crystal  space group  theory  magnetic moment [Bohr magnetons per atom]
monoclinic GaSO4F  Cm  r2SCAN+rVV10  0.00